{"formula": "MgTe (magnesium telluride)", "sg": "F-43m", "xc": "a model fitted to full electron-phonon transport (PBEsol, on bands fitted to HSE06's, with spin-orbit coupling)", "maximum p-type power factor (direction-averaged, from a model fitted to full matrix elements) [μW/(cm K²)]": 7.1, "optimized power factor S²σ for electron doping (directional mean, model calibrated on full matrix elements) [μW/(cm K²)]": 13}